r²SCAN run on hexagonal InCuSc (P-62m) (remark: metallic, and in good metals electrons carry most of the heat) finished: ratio of bulk modulus to shear modulus = 1.82, vl = 4.93 km/s, vt = 2.78 km/s, mean acoustic wave velocity = 3.09 km/s, T_Debye = 349 K, minimum lattice thermal conductivity = 0.84 W m⁻¹ K⁻¹
r²SCAN run on tetragonal Fe4TaTi5 (P4/mmm) finished: stiffness matrix element C11 = 383 GPa, stiffness matrix element C12 = 88.6 GPa, stiffness matrix element C13 = 119 GPa, stiffness matrix element C33 = 311 GPa, stiffness matrix element C44 = 90.9 GPa, stiffness matrix element C66 = 67.3 GPa
PET-OMat-S (machine-learned potential) run on Ti2SiMoC4 (C2/m) finished: compression modulus = 262 GPa
HSE06 run on orthorhombic nitryl fluoride (NO2F) (Aea2) finished: computed Eg = 6.75 eV
r²SCAN run on Pb3V2O8 (P21/c) finished: hole effective mass at 3 degrees from the crystallographic c direction = 2.6 m_0, hole effective mass along the b axis = 5.1 m_0, hole effective mass at 3° from the normal to the bc plane = 7.5 m_0
r2SCAN+rVV10 run on tetragonal La10Se19 (P42/n) finished: dNN(Se–Se) = 2.51 angstrom, La–Se nearest-neighbor distance = 3.03 angstrom
HSE06 + spin-orbit coupling run on AgHg2AlS4 (I-42m) finished: intrinsic carrier density at 900 K = 5.6e+15 cm⁻³
r2SCAN+rVV10 run on a-Si38.9O27.5N33.6 (remark: a learned potential made the glass; this method failed its lab check; its conductivities tend to be low) finished: Allen–Feldman thermal conductivity κAF at 300 K = 1.20 W m⁻¹ K⁻¹, α(300 K) = 0.606 mm²/s
r2SCAN+rVV10 run on C8H10N2O6 (P1), at 4.5 GPa finished: computed min. direct gap = 2.505 eV
r²SCAN run on monoclinic ReYbSi2O7 (C2) finished: computed minimum direct band gap = 0.32 eV, computed Eg (with SOC) = 0.12 eV
r²SCAN run on cubic RuZrSe(100) surface (F-43m) finished: specific surface energy = 1.56 J/m2
r²SCAN run on Ba2SrPbSe4 (P2/m), +2.25% biaxial strain in the (001) plane, other dimensions held finished: computed min. direct gap = 2.613 eV
HSE06 run on a-Na2Si2O5, titanium-for-silicon substitution (Ti_Si), averaged over sites (remark: this method failed its lab check; a learned potential made the glass; HSE06 spreads holes too much in silica; the carrier often lies away from the defect) finished: (+/0) level relative to the valence band maximum = 0.36 eV, (+/0) level's depth below the conduction band minimum = 4.86 eV
r²SCAN run on orthorhombic In4Pt4Sc3 (Immm) finished: average Sc Bader charge = 1.65 e, average Pt Bader charge = -1.60 e, average In Bader charge = 0.37 e
r2SCAN+rVV10 run on CuS2O6F2 (P-1) finished: ratio of bulk modulus to shear modulus = 1.44, vl = 3.88 km/s, vt = 2.33 km/s, mean acoustic wave velocity = 2.58 km/s, T_Debye = 329 K, minimum lattice thermal conductivity = 0.87 W m⁻¹ K⁻¹
r²SCAN run on orthorhombic Sc6O (Pnma) finished: modulus of elasticity in shear = 38.0 GPa, Young's modulus of elasticity = 96.9 GPa, Poisson coefficient = 0.27, crystallographic density Dx = 3.24 g cm⁻³, bulk modulus −V(∂P/∂V) = 71.4 GPa, universal anisotropy index A^U = 0.35